When Y3IrGa3Si2 in P-62m, #189 is calculated with r2SCAN, the plasma frequency is 2.97 eV, the rms Fermi velocity is 5.44 ×10⁵ m/s, the resistivity times mean free path is 31.4 ×10⁻¹⁶ Ω m², the lowest plasma frequency is 2.81 eV, the highest plasma frequency is 3.28 eV and the resistivity times mean free path along best axis is 22.5 ×10⁻¹⁶ Ω m². We ran r2SCAN on Ti6NiSb2 in P-62m, #189 and found that its plasma frequency is 1.86 eV, its rms Fermi velocity is 1.88 ×10⁵ m/s, its resistivity times mean free path is 30.2 ×10⁻¹⁶ Ω m², its lowest plasma frequency is 0.96 eV, its highest plasma frequency is 2.92 eV and its resistivity times mean free path along best axis is 12.5 ×10⁻¹⁶ Ω m². When Pt2NbAl in P4/mmm is calculated with r2SCAN, the plasma frequency is 5.61 eV, the rms Fermi velocity is 5.68 ×10⁵ m/s, the resistivity times mean free path is 9.59 ×10⁻¹⁶ Ω m², the lowest plasma frequency is 4.74 eV, the highest plasma frequency is 6.00 eV and the resistivity times mean free path along best axis is 8.28 ×10⁻¹⁶ Ω m². When W3Mo3B4 in Amm2 is calculated with r2SCAN, the plasma frequency is 5.79 eV, the rms Fermi velocity is 5.82 ×10⁵ m/s, the resistivity times mean free path is 9.29 ×10⁻¹⁶ Ω m², the lowest plasma frequency is 5.30 eV, the highest plasma frequency is 6.03 eV and the resistivity times mean free path along best axis is 8.97 ×10⁻¹⁶ Ω m².